Within r2SCAN+rVV10, Au₂BiSb₃ [#148] is found to have a 5s orbital population per Sb atom (occupied states) of 1.8, an EF-referenced center of mass of the occupied Sb 5s partial DOS of -9.37 eV, a 5p orbital population per Sb atom (occupied states) of 3.3 and an EF-referenced center of mass of the occupied Sb 5p partial DOS of -3.35 eV.

Mg₃In₂Bi [#123] was studied in DFT (r2SCAN), where its 6p orbital population per Bi atom (occupied states) equals 3.9 and its EF-referenced center of mass of the occupied Bi 6p partial DOS equals -3.22 eV.

Within DFT (r2SCAN), YPd15Sn4 [P4/mmm] is found to have a 5p orbital population per Sn atom (occupied states) of 2.4 and an EF-referenced center of mass of the occupied Sn 5p partial DOS of -4.31 eV.

Within DFT (r2SCAN), Nb₅AlSn₂ [#140] is found to have a 5p orbital population per Sn atom (occupied states) of 2.8 and an EF-referenced center of mass of the occupied Sn 5p partial DOS of -3.24 eV.

Within DFT (r2SCAN), LiSrInF6 [P312] is found to have a 5s orbital population per In atom (occupied states) of 0.4, a barycentre of the filled part of the In 5s band referenced to the valence band edge Ev of -3.50 eV, a 5p orbital population per In atom (occupied states) of 0.5, a barycentre of the filled part of the In 5p band referenced to the valence band edge Ev of -2.00 eV, a 2p orbital population per F atom (occupied states) of 5.7 and a barycentre of the filled part of the F 2p band referenced to the valence band edge Ev of -0.90 eV.

Within DFT (r2SCAN), Ta2CrRu5B2 [P4/mbm] is found to have a 5d orbital population per Ta atom (occupied states) of 3.7, an EF-referenced center of mass of the occupied Ta 5d partial DOS of -3.11 eV, a 3d orbital population per Cr atom (occupied states) of 4.9, an EF-referenced center of mass of the occupied Cr 3d partial DOS of -2.27 eV, a 4d orbital population per Ru atom (occupied states) of 7.2 and an EF-referenced center of mass of the occupied Ru 4d partial DOS of -3.23 eV.

Within DFT (r2SCAN), HgCdGeO4 [Cmcm] is found to have a 4p orbital population per Ge atom (occupied states) of 1.0, a barycentre of the filled part of the Ge 4p band referenced to the valence band edge Ev of -3.96 eV, a 2p orbital population per O atom (occupied states) of 5.1 and a barycentre of the filled part of the O 2p band referenced to the valence band edge Ev of -2.38 eV.

Within DFT (r2SCAN), Sc₆RuRh₅ [#65] is found to have a 3d orbital population per Sc atom (occupied states) of 1.8, an EF-referenced center of mass of the occupied Sc 3d partial DOS of -2.44 eV, a 4d orbital population per Ru atom (occupied states) of 7.6, an EF-referenced center of mass of the occupied Ru 4d partial DOS of -2.00 eV, a 4d orbital population per Rh atom (occupied states) of 8.4 and an EF-referenced center of mass of the occupied Rh 4d partial DOS of -2.75 eV.

Within r2SCAN+rVV10, CmSeBr [P21/c] is found to have a per-atom curium 6d orbital population (occupied states) of 1.8, a per-atom curium 5f orbital population (occupied states) of 7.1, a centroid of the occupied Cm 5f PDOS (VBM set to zero) of -2.74 eV, a 4p orbital population per Se atom (occupied states) of 4.6, a barycentre of the filled part of the Se 4p band referenced to the valence band edge Ev of -1.74 eV and a 4p orbital population per Br atom (occupied states) of 5.3.

Y6Rh2Te3S [C2/m] was studied in r2SCAN+rVV10, where its 4d orbital population per Y atom (occupied states) equals 2.0, its EF-referenced center of mass of the occupied Y 4d partial DOS equals -2.81 eV, its 4d orbital population per Rh atom (occupied states) equals 8.5, its EF-referenced center of mass of the occupied Rh 4d partial DOS equals -2.56 eV, its 5s orbital population per Te atom (occupied states) equals 1.7 and its EF-referenced center of mass of the occupied Te 5s partial DOS equals -12.05 eV.

Within r2SCAN+rVV10, Rb2KGdCl6 [Fm-3m] is found to have a 4p orbital population per Rb atom (occupied states) of 6.0, a barycentre of the filled part of the Rb 4p band referenced to the valence band edge Ev of -9.01 eV, a 3p orbital population per K atom (occupied states) of 6.0, a barycentre of the filled part of the K 3p band referenced to the valence band edge Ev of -10.49 eV, a 5d orbital population per Gd atom (occupied states) of 1.7 and a 4f orbital population per Gd atom (occupied states) of 7.1.

Mg₂Zr₃Pd₃ [#193] was studied in DFT (r2SCAN), where its 4d orbital population per Zr atom (occupied states) equals 3.0, its EF-referenced center of mass of the occupied Zr 4d partial DOS equals -1.98 eV, its 4d orbital population per Pd atom (occupied states) equals 9.3 and its EF-referenced center of mass of the occupied Pd 4d partial DOS equals -3.80 eV.

Within DFT (r2SCAN), HfCuP₂ [#129] is found to have a 5d orbital population per Hf atom (occupied states) of 3.2, an EF-referenced center of mass of the occupied Hf 5d partial DOS of -4.44 eV, a 3d orbital population per Cu atom (occupied states) of 9.7, an EF-referenced center of mass of the occupied Cu 3d partial DOS of -4.21 eV, a 3p orbital population per P atom (occupied states) of 3.7 and an EF-referenced center of mass of the occupied P 3p partial DOS of -5.01 eV.

Within DFT (r2SCAN), LaSc₃Al₈ [#156] is found to have a 3p orbital population per Al atom (occupied states) of 2.3 and an EF-referenced center of mass of the occupied Al 3p partial DOS of -3.27 eV.

Within r2SCAN+rVV10, Sr2CeNpP4 [P2/m] is found to have a 5d orbital population per Ce atom (occupied states) of 2.3, a 4f orbital population per Ce atom (occupied states) of 1.0, a barycentre of the filled part of the Ce 4f band referenced to the valence band edge Ev of -0.74 eV, a 6d orbital population per Np atom (occupied states) of 2.5, a 5f orbital population per Np atom (occupied states) of 3.9 and a barycentre of the filled part of the Np 5f band referenced to the valence band edge Ev of -0.94 eV.

Within DFT (r2SCAN), Fe₅Ni₆Cu [#65] is found to have a 3d orbital population per Fe atom (occupied states) of 6.7, an EF-referenced center of mass of the occupied Fe 3d partial DOS of -3.25 eV, a 3d orbital population per Ni atom (occupied states) of 8.8, an EF-referenced center of mass of the occupied Ni 3d partial DOS of -2.40 eV, a 3d orbital population per Cu atom (occupied states) of 9.7 and an EF-referenced center of mass of the occupied Cu 3d partial DOS of -3.40 eV.

Within DFT (r2SCAN), LaAg₂Si₂ [#129] is found to have a 3p orbital population per Si atom (occupied states) of 3.1 and an EF-referenced center of mass of the occupied Si 3p partial DOS of -2.96 eV.

Within DFT (r2SCAN), MgRh₈ [#139] is found to have a 4d orbital population per Rh atom (occupied states) of 8.2 and an EF-referenced center of mass of the occupied Rh 4d partial DOS of -2.89 eV.

K₄La₃NpTe₈ [#166] was studied in r2SCAN+rVV10, where its 5f orbital population per Np atom (occupied states) equals 4.2, its barycentre of the filled part of the Np 5f band referenced to the valence band edge Ev equals -0.56 eV, its 5s orbital population per Te atom (occupied states) equals 1.7, its barycentre of the filled part of the Te 5s band referenced to the valence band edge Ev equals -10.24 eV, its 5p orbital population per Te atom (occupied states) equals 4.8 and its barycentre of the filled part of the Te 5p band referenced to the valence band edge Ev equals -1.85 eV.

Within DFT (r2SCAN), La₈Co₂N [#12] is found to have a 2p orbital population per N atom (occupied states) of 3.9 and an EF-referenced center of mass of the occupied N 2p partial DOS of -3.25 eV.

GdYbRh₂B₂N₂ [#99] was studied in DFT (r2SCAN), where its 4f orbital population per Yb atom (occupied states) equals 13.5, its EF-referenced center of mass of the occupied Yb 4f partial DOS equals -0.82 eV, its 4d orbital population per Rh atom (occupied states) equals 8.2, its EF-referenced center of mass of the occupied Rh 4d partial DOS equals -3.01 eV, its 2p orbital population per B atom (occupied states) equals 2.0 and its EF-referenced center of mass of the occupied B 2p partial DOS equals -4.82 eV.

Rh2PdInB [P4/mmm] was studied in DFT (r2SCAN), where its 4d orbital population per Rh atom (occupied states) equals 8.3, its EF-referenced center of mass of the occupied Rh 4d partial DOS equals -2.55 eV, its 4d orbital population per Pd atom (occupied states) equals 9.2, its EF-referenced center of mass of the occupied Pd 4d partial DOS equals -3.63 eV, its 5s orbital population per In atom (occupied states) equals 1.1 and its EF-referenced center of mass of the occupied In 5s partial DOS equals -6.35 eV.

Ag₅ZnSb [#123] was studied in DFT (r2SCAN), where its 4d orbital population per Ag atom (occupied states) equals 9.9, its EF-referenced center of mass of the occupied Ag 4d partial DOS equals -4.96 eV, its 3d orbital population per Zn atom (occupied states) equals 10, its EF-referenced center of mass of the occupied Zn 3d partial DOS equals -7.63 eV, its 5s orbital population per Sb atom (occupied states) equals 1.8 and its EF-referenced center of mass of the occupied Sb 5s partial DOS equals -9.30 eV.

Within r2SCAN+U, Ca₂Mn₂Si₄O₁₁(OH)₄·2H₂O [#5] is found to have a 3d orbital population per Mn atom (occupied states) of 4.9, a barycentre of the filled part of the Mn 3d band referenced to the valence band edge Ev of -3.87 eV, a 1s orbital population per H atom (occupied states) of 0.3, a barycentre of the filled part of the H 1s band referenced to the valence band edge Ev of -7.98 eV, a 3p orbital population per Si atom (occupied states) of 0.9 and a barycentre of the filled part of the Si 3p band referenced to the valence band edge Ev of -5.79 eV.

ordered Mg₀.₅Zn₀.₅Ga₇ [#65] was studied in DFT (r2SCAN), where its 3d orbital population per Zn atom (occupied states) equals 10, its EF-referenced center of mass of the occupied Zn 3d partial DOS equals -7.78 eV, its 4s orbital population per Ga atom (occupied states) equals 1.3, its EF-referenced center of mass of the occupied Ga 4s partial DOS equals -5.35 eV, its 4p orbital population per Ga atom (occupied states) equals 1.9 and its EF-referenced center of mass of the occupied Ga 4p partial DOS equals -4.41 eV.

La₃Al₂Si₄ [#12] was studied in DFT (r2SCAN), where its 3p orbital population per Si atom (occupied states) equals 2.8 and its EF-referenced center of mass of the occupied Si 3p partial DOS equals -3.20 eV.

C₁₂H₁₆S₂ [#7] was studied in r2SCAN+rVV10, where its 2p orbital population per C atom (occupied states) equals 3.2, its barycentre of the filled part of the C 2p band referenced to the valence band edge Ev equals -5.35 eV, its 1s orbital population per H atom (occupied states) equals 0.7, its barycentre of the filled part of the H 1s band referenced to the valence band edge Ev equals -5.48 eV, its 3p orbital population per S atom (occupied states) equals 4.1 and its barycentre of the filled part of the S 3p band referenced to the valence band edge Ev equals -3.65 eV.

BaIn₃Ga [#107] was studied in DFT (r2SCAN), where its 5p orbital population per Ba atom (occupied states) equals 5.9, its EF-referenced center of mass of the occupied Ba 5p partial DOS equals -14.23 eV, its 5s orbital population per In atom (occupied states) equals 1.1, its EF-referenced center of mass of the occupied In 5s partial DOS equals -5.68 eV, its 5p orbital population per In atom (occupied states) equals 2.2 and its EF-referenced center of mass of the occupied In 5p partial DOS equals -3.08 eV.

Within r2SCAN+rVV10, Ga6SnTe10 [C2] is found to have a 4s orbital population per Ga atom (occupied states) of 1.2, a barycentre of the filled part of the Ga 4s band referenced to the valence band edge Ev of -7.12 eV, a 4p orbital population per Ga atom (occupied states) of 1.9, a 5s orbital population per Sn atom (occupied states) of 1.9, a barycentre of the filled part of the Sn 5s band referenced to the valence band edge Ev of -5.78 eV and a 5p orbital population per Sn atom (occupied states) of 1.8.

BaIr₂Ge₂ [#70] was studied in DFT (r2SCAN), where its 4p orbital population per Ge atom (occupied states) equals 3.0 and its EF-referenced center of mass of the occupied Ge 4p partial DOS equals -4.08 eV.

YIn₂GaI₆ [#146] was studied in r2SCAN+rVV10, where its 4d orbital population per Y atom (occupied states) equals 1.8, its 5s orbital population per In atom (occupied states) equals 2.0, its barycentre of the filled part of the In 5s band referenced to the valence band edge Ev equals -2.78 eV, its 5p orbital population per In atom (occupied states) equals 0.9, its 4s orbital population per Ga atom (occupied states) equals 1.9 and its barycentre of the filled part of the Ga 4s band referenced to the valence band edge Ev equals -3.59 eV.

molybdenum sulfide selenide [#164] was studied in r2SCAN+rVV10, where its 4d orbital population per Mo atom (occupied states) equals 5.2, its barycentre of the filled part of the Mo 4d band referenced to the valence band edge Ev equals -3.45 eV, its 4p orbital population per Se atom (occupied states) equals 4.2, its barycentre of the filled part of the Se 4p band referenced to the valence band edge Ev equals -3.85 eV, its 3p orbital population per S atom (occupied states) equals 4.3 and its barycentre of the filled part of the S 3p band referenced to the valence band edge Ev equals -3.87 eV.